- ordered Ga0.5Al0.5N in P3m1, #156: a fit to the RPA's screening (on r²SCAN's bands) range-separation parameter of the model dielectric function 1.40 Å⁻¹
- 2H-MoTe2: a fit to the RPA's screening (on r²SCAN's bands) range-separation parameter of the model dielectric function 1.30 Å⁻¹
- LaInS2 in R-3m, #166: a fit to the RPA's screening (on r²SCAN's bands) range-separation parameter of the model dielectric function 1.21 Å⁻¹
- LaZn3N3 in P63/mmc: a fit to the RPA's screening (on r²SCAN's bands) range-separation parameter of the model dielectric function 1.38 Å⁻¹
- ZnAl2GeN4 in Pmn21, #31: a fit to the RPA's screening (on r²SCAN's bands) range-separation parameter of the model dielectric function 1.40 Å⁻¹
- Rb2Si4O9 in P63/m, #176: a fit to the RPA's screening (on r²SCAN's bands) range-separation parameter of the model dielectric function 1.44 Å⁻¹